Calculated properties

EuFe2Cl8 in P2/c was studied in r²SCAN+U+rVV10, where its effective mass of electrons along the crystallographic c axis equals 5.7 m_e and its effective electron mass in the b direction equals 10 m_e. Mn2CdHgS3Se in No. 6 was studied in DFT-PBEsol (remark: not the ground state; without LO-TO splitting), where its highest Γ-point phonon frequency equals 293 cm-1.